Computed values

rock-salt hafnium nitride (Fm-3m) by derived from r2SCAN and from Eliashberg theory (on PBEsol's linear response) -> B_c(0 K) 74 mT